First-principles data

Q: What does r2SCAN meta-GGA give for ilmenite-type ZnGeO3 (R-3)?
A: The fixed-lattice el-ph contribution to dE_g/dT at room temperature is -0.58 meV/K, the electron-phonon zero-point renormalization of the band gap (fixed lattice) is -457 meV and the explicit electron-phonon contribution to the Eg shift at room temperature (zero-point plus thermal) is -544 meV.

Q: What does HSE06 hybrid DFT give for La5Mo2O12 (P1)?
A: The theoretical VBM–CBM gap is 1.70 eV.

Q: What does r2SCANh give for Rb₄La₄HfOsTa₆O₂₈ (Cm, no. 8)?
A: The magnetization M is 0.00 μB per atom.

Task: estimate the r2SCAN+rVV10 result for C₉H₁₀CeNO₁₂ (P1̄, no. 2).
Answer: E_hull 106 meV atom⁻¹, cohesive energy 5.19 eV atom⁻¹ and mass per unit volume 2.50 g/cm³